Computed values

PET-OMat-S (machine-learned potential) run on Hf4NbC5 in I4/mmm finished: unit cell volume = 245.6 Å³, number of formula units Z = 2, volume per atom = 12.28 Å³
r2SCAN+rVV10 run on SnGe2Se2S in Cmc2_1 finished: conventional cell volume = 766.3 Å³, number of atoms in the cell = 24
DFT (r2SCAN) run on Rb2PdH4 in I4/mmm finished: cell volume = 298.0 Å³, number of atoms in the cell = 14
DFT (r2SCAN) run on GaV4O10 in C2/m finished: unit cell volume (30 atoms) = 387.3 Å³
r2SCAN+SOC run on SnO2 in P4_2/nmc finished: unit-cell volume = 68.40 Å³, number of formula units Z = 2
MACE-MPA-0 (machine-learned potential) run on PuGe3 in P4/mmm finished: unit-cell volume (Z = 1) = 78.10 Å³
DFT-PBE run on ZrCrGe2 in Immm finished: unit cell volume (Z = 12) = 770.9 Å³
DFT (r2SCAN) run on Fe5Be2Si3 in R-3m finished: cell volume (hexagonal axes, 30 atoms) = 291.9 Å³, volume per atom = 9.730 Å³
PET-OMat-S (machine-learned potential) run on AgCuZnAl in F-43m finished: cell volume V = 235.2 Å³, number of formula units Z = 4
r2SCAN+rVV10 run on ZnMnCrTe3 in P4mm finished: unit cell volume (Z = 2) = 329.5 Å³, volume per atom = 27.46 Å³
DFT-PBEsol run on Pb3SnS4 in Pmm2 finished: conventional cell volume = 202.0 Å³, number of formula units Z = 1, volume per atom = 25.25 Å³
MACE-MPA-0 (machine-learned potential) run on LiBaP in P63/mmc finished: unit cell volume = 153.3 Å³, number of formula units Z = 2, volume per atom = 25.55 Å³